First-principles data

formula & functional & remark & result \\
\hline
Imma Ca3GeO(121) on F-43m GaAs(110) & r2SCAN+rVV10 & - & interface separation energy 1.12 J/m^2; smallest cross-interface atomic separation 2.51 angstrom; dipole-induced potential shift at the interface -1.98 eV \\
fcc Co(100)/tetragonal W$_{5}$Si$_{3}$(100) stack, coincidence cell 2 & r2SCAN+rVV10 & - & interface separation energy 3.34 J/m^2; smallest cross-interface atomic separation 2.44 angstrom; ΔΦ (Co relative to W$_{5}$Si$_{3}$) 0.114 eV \\
P42/mnm TiO2(110) on P63mc AlN(10-10) & r2SCAN+rVV10 & - & interface separation energy 2.07 J/m^2; smallest cross-interface atomic separation 1.75 angstrom; dipole-induced potential shift at the interface 0.57 eV \\
tetragonal BaWO$_{4}$(101)/tetragonal SnO$_{2}$(101) stack & r2SCAN+rVV10 & - & interface separation energy 1.02 J/m^2; smallest cross-interface atomic separation 2.08 angstrom; dipole-induced potential shift at the interface -2.17 eV \\
bcc Na(100)/tetragonal Zr$_{9}$S$_{2}$(001) stack & r2SCAN+rVV10 & - & interface separation energy 1.28 J/m^2; smallest cross-interface atomic separation 3.31 angstrom; ΔΦ (Na relative to Zr$_{9}$S$_{2}$) -0.94 eV \\
A15 Nb$_{3}$Au(111)/TiSi$_{2}$(001) (Fddd) stack & r2SCAN+rVV10 & - & interface separation energy 3.73 J/m^2; smallest cross-interface atomic separation 2.49 angstrom; ΔΦ (Nb$_{3}$Au relative to TiSi$_{2}$) 0.285 eV \\
hexagonal BaNiO₃(10-10)/pyroxene-type BiGaO₃(010) interface & r2SCAN+rVV10 & - & interface separation energy 1.16 J/m^2; smallest cross-interface atomic separation 2.59 angstrom; dipole-induced potential shift at the interface -0.89 eV \\
cubic CdSe(110)/cubic GaSb(110) stack & r2SCAN+rVV10 & - & interface separation work (W$_{sep}$) 1.11 J/m^2; min. cross-interface atomic distance 2.49 angstrom; dipole-induced energy shift at the interface 0.19 eV \\
hexagonal Zr$_{3}$Al$_{3}$C$_{5}$(0001)/fcc Cu(111) stack & r2SCAN+rVV10 & - & interface separation energy 2.99 J/m^2; smallest cross-interface atomic separation 2.42 angstrom; ΔΦ (Zr$_{3}$Al$_{3}$C$_{5}$ relative to Cu) -2.12 eV \\
Fddd TiSi2(001) on Fm-3m CaS(100) & r2SCAN+rVV10 & this method failed a lab check: work of separation & interface separation energy 1.04 J/m^2 \\
tetragonal CuGaS$_{2}$(110)/cubic GeTe(110) stack & r2SCAN+rVV10 & - & interface separation energy 0.400 J/m^2; smallest cross-interface atomic separation 2.50 angstrom; dipole-induced potential shift at the interface 0.521 eV \\
Cmc21 Bi2SiO5(100) on P4/nmm WO3(001) & r2SCAN+rVV10 & - & interface separation energy 1.04 J/m^2; smallest cross-interface atomic separation 2.11 angstrom; dipole-induced potential shift at the interface -0.18 eV \\
Fm-3m SrF2(110) on Cm ScAl3N4(010) [wurtzite (11-20)] & r2SCAN+rVV10 & - & interface separation energy 1.04 J/m^2; smallest cross-interface atomic separation 1.79 angstrom; dipole-induced potential shift at the interface -1.44 eV \\
P-4m2 HgCdTe2(001) [zincblende (100)] on Fm-3m CaS(100) & r2SCAN+rVV10 & - & interface separation energy 0.333 J/m^2; smallest cross-interface atomic separation 2.78 angstrom; dipole-induced potential shift at the interface 0.509 eV \\
bilayer 1T′-MoTe$_{2}$ & r2SCAN+rVV10 & this method failed a lab check: work of separation & separation work 0.33 J/m^2 \\
orthorhombic ZnSb(010)/orthorhombic OsAs$_{2}$(001) stack & r2SCAN+rVV10 & - & interface separation energy 1.50 J/m^2; smallest cross-interface atomic separation 2.43 angstrom; dipole-induced potential shift at the interface -0.352 eV \\
tetragonal TiSb$_{2}$(110)/monoclinic NdNbO$_{4}$(010) stack & r2SCAN+rVV10 & this method failed a lab check: work of separation & interface separation energy 0.95 J/m^2 \\
P4/nmm Bi2OS2(001) on F-43m AlSb(100) & r2SCAN+rVV10 & - & interface separation energy 0.50 J/m^2; smallest cross-interface atomic separation 2.38 angstrom \\
orthorhombic LaAsTe(001)/cubic Rb$_{3}$AuO(110) stack & r2SCAN+rVV10 & - & interface separation energy 1.24 J/m^2; smallest cross-interface atomic separation 2.05 angstrom \\
cubic Ca(111)/trigonal La$_{2}$O$_{2}$S(0001) stack, coincidence cell 2 & r2SCAN+rVV10 & this method failed a lab check: work of separation & interface separation energy 1.18 J/m^2 \\
R-3m PtCoO2(01-12) on R-3m KLuS2(10-14) & r2SCAN+rVV10 & this method failed a lab check: work of separation & interface separation energy 0.92 J/m^2 \\
Pt$_{3}$Sn(111) on a fluorite-structured CaF$_{2}$(111) substrate & r2SCAN+rVV10 & this method failed a lab check: a work of adhesion's change between two substrates & work of interfacial separation per unit area 0.43 J/m^2; work of adhesion (lesser of the work of separation and twice the metal surface energy) 0.43 J/m^2; Young contact angle θ$_{Y}$ 138 deg \\
CoAl(110) on a ζ-Fe2N-structured Mo$_{2}$C(101) substrate & r2SCAN+rVV10 & - & work of interfacial separation per unit area 3.67 J/m^2; work of adhesion (lesser of the work of separation and twice the metal surface energy) 3.67 J/m^2; Young contact angle θ$_{Y}$ 68.2 deg; vertical distance across the interface 1.81 angstrom \\
rhombohedral Pt$_{3}$Te$_{4}$(0001)/zircon-type YVO$_{4}$(100) stack & r2SCAN+rVV10 & this method failed a lab check: work of separation & interface separation energy 0.34 J/m^2 \\
tetragonal ZnF$_{2}$(110)/tetragonal GeO$_{2}$(100) stack & r2SCAN+rVV10 & - & interface separation energy 1.28 J/m^2; smallest cross-interface atomic separation 1.83 angstrom; dipole-induced potential shift at the interface -0.12 eV \\
Pm-3m YPd3(110) on Ia-3 La2O3(110) & r2SCAN+rVV10 & this method failed a lab check: work of separation & interface separation energy 2.04 J/m^2 \\
AlB2-type YSi$_{2}$(10$\bar{1}$1)/α-W(110) stack & r2SCAN+rVV10 & - & interface separation energy 3.77 J/m^2; smallest cross-interface atomic separation 2.47 angstrom; ΔΦ (YSi$_{2}$ relative to W) -0.78 eV \\
orthorhombic TiSi(110)/ferroelectric orthorhombic ZrO$_{2}$(110) stack & r2SCAN+rVV10 & this method failed a lab check: work of separation & interface separation energy 1.96 J/m^2 \\
zinc-blende ZnTe(110)/rhombohedral MgTiO$_{3}$(10$\bar{1}$4) stack & r2SCAN+rVV10 & - & interface separation energy 0.43 J/m^2; smallest cross-interface atomic separation 1.99 angstrom; dipole-induced potential shift at the interface 0.34 eV \\
cubic YZn(111)/orthorhombic In$_{4}$Te$_{3}$(010) stack & r2SCAN+rVV10 & this method failed a lab check: work of separation & interface separation energy 1.95 J/m^2 \\
Fm-3m LaN(100) on Fm-3m PbSe(100) & r2SCAN+rVV10 & - & interface separation energy 0.74 J/m^2; smallest cross-interface atomic separation 2.48 angstrom; dipole-induced potential shift at the interface -1.42 eV \\
tetragonal V$_{8}$N(100)/PbFCl-type NdOCl(001) stack & r2SCAN+rVV10 & this method failed a lab check: work of separation & interface separation energy 1.10 J/m^2 \\